Calculated properties

Ni₂Rh₂Ru (P3̄m1) was studied in r2SCAN meta-GGA, where its electronic density of states at the Fermi level N(E_F) equals 1.35 per eV per atom.

Ga₃MoPd₁₂ (P4/mmm) was studied in r2SCAN meta-GGA, where its electronic density of states at the Fermi level N(E_F) equals 0.58 per eV per atom.

Within r2SCAN meta-GGA, Al₄Mg₄Y₅ (I4/m) is found to have an electronic density of states at the Fermi level N(E_F) of 0.61 per eV per atom.

Pt₂Sr₃ (R3̄) was studied in r2SCAN meta-GGA, where its electronic density of states at the Fermi level N(E_F) equals 0.39 per eV per atom.

Within r2SCAN meta-GGA, Ba3CaSn2O9 (P-3m1) is found to have an electronic density of states at the Fermi level N(E_F) of 0.44 per eV per atom.

Al₃CuHf₂ (P6₃/mmc) was studied in r2SCAN meta-GGA, where its electronic density of states at the Fermi level N(E_F) equals 0.53 per eV per atom.

Within r2SCAN meta-GGA, Pd₅SnY₆ (Cmmm) is found to have an electronic density of states at the Fermi level N(E_F) of 0.62 per eV per atom.

Co₃Ni (P6₃/mmc) was studied in r2SCAN meta-GGA, where its electronic density of states at the Fermi level N(E_F) equals 0.50 per eV per atom.

Eu3Pd4As4 (Pmmm) was studied in r2SCAN meta-GGA, where its electronic density of states at the Fermi level N(E_F) equals 0.69 per eV per atom.

Fe₂GePt (P4/mmm) was studied in r2SCAN meta-GGA, where its electronic density of states at the Fermi level N(E_F) equals 0.59 per eV per atom.

Within r2SCAN meta-GGA, AgAuSr₂ (Amm2) is found to have an electronic density of states at the Fermi level N(E_F) of 0.61 per eV per atom.

Within r2SCAN meta-GGA, CrRuRh2 (Pmm2) is found to have an electronic density of states at the Fermi level N(E_F) of 0.82 per eV per atom.

Within r2SCAN meta-GGA, IrNi₃ (Pm3̄m) is found to have an electronic density of states at the Fermi level N(E_F) of 1.36 per eV per atom.

Within r2SCAN meta-GGA, As₄NiPd (P2₁/c) is found to have an electronic density of states at the Fermi level N(E_F) of 0.20 per eV per atom.

CrMnRh₂ (P4/mmm) was studied in r2SCAN meta-GGA, where its electronic density of states at the Fermi level N(E_F) equals 1.08 per eV per atom.

YRhSbO (P4/nmm) was studied in r2SCAN meta-GGA, where its electronic density of states at the Fermi level N(E_F) equals 0.44 per eV per atom.